Compound  Space group  Method  Result
PCl₅  P6₃/mmc  r²SCAN+D4  cell volume V 320.3 Å³; number of formula units Z 2; volume per atom 26.69 Å³
A15 Nb₃Rh  -  r²SCAN  cell volume V (8 atoms) 136.4 Å³
Al₃NPAs  Imm2  BLYP  conventional cell volume (Z = 2) 221.9 Å³
SnPtS₂Se₂  P2/m  r²SCAN+D3(BJ)  volume of the conventional unit cell (Z = 1) 135.3 Å³